Computed values

| Compound | Symmetry | Functional | Remark | Result |
|---|---|---|---|---|
| rhombohedral Ni$_2$SiTe$_4$ | R$\bar{3}$m | r²SCAN+rVV10 | - | unit-cell volume (hexagonal axes, Z = 18) 2766 Å³; volume per atom 21.95 Å³ |
| orthorhombic Cd$_3$SnSe$_3$Te | Amm2 | N12 | - | unit cell volume 395.7 Å³; number of formula units Z 2 |
| triclinic Ra$_2$PbSn$_2$S$_5$ | P$\bar{1}$ | r²SCAN+rVV10 | - | cell volume 587.2 Å³; number of formula units Z 2 |
| Na3BiO4 | I-42m | PET-OMat-S (machine-learned potential) | - | unit cell volume 284.3 Å³; number of formula units Z 2; volume per atom 17.77 Å³ |
| rhombohedral BaSc$_2$NbO$_6$ | R32 | SevenNet-l3i5 (machine-learned potential) | - | volume of the unit cell (hexagonal axes) 414.7 Å³; number of formula units Z 3 |
| trigonal Lu$_2$O$_2$Te | P$\bar{3}$m1 | r²SCAN | - | unit cell volume (Z = 1) 89.15 Å³ |
| tetragonal B$_2$AsBi | P$\bar{4}$m2 | PBEsol | - | unit-cell volume (Z = 1) 66.58 Å³ |
| cubic Ga$_4$As$_3$N | Pm$\bar{3}$m | r²SCAN | - | cell volume (8 atoms) 135.1 Å³ |
| tetragonal ordered Hf$_{0.5}$Ti$_{0.5}$NiCuIn | I$\bar{4}$ | PBEsol | - | unit cell volume 491.4 Å³; number of atoms in the cell 32; volume per atom 15.36 Å³ |
| monoclinic CuFeHf$_2$O$_6$ | Pc | r²SCAN+U | - | volume of the conventional unit cell 958.4 Å³; number of formula units Z 8 |
| RbK2LuBr6 | R3, #146 | HSE06 | - | volume of the conventional unit cell (hexagonal axes) 1206 Å³; number of formula units Z 3 |
| cubic BaTaO$_3$ | Pm$\bar{3}$m | LDA | - | cell volume 65.95 Å³; number of formula units Z 1 |
| tetragonal MgScLuO$_4$ | I4mm | SevenNet-l3i5 (machine-learned potential) | - | cell volume (Z = 2) 161.3 Å³ |
| tetragonal AgGaTe$_2$ | P$\bar{4}$m2 | PET-OMAD-S (machine-learned potential) | - | volume of the unit cell (4 atoms) 120.5 Å³ |
| trigonal GaAlAs$_2$ | P3m1 | PET-OMAD-S (machine-learned potential) | - | conventional cell volume 91.32 Å³; number of formula units Z 1 |
| orthorhombic BrF$_3$ | Cmc2$_1$ | LDA | doubtful: it relaxed to a cell whose proportions differ from the given one's by over 8% | unit cell volume (Z = 4) 222.6 Å³ |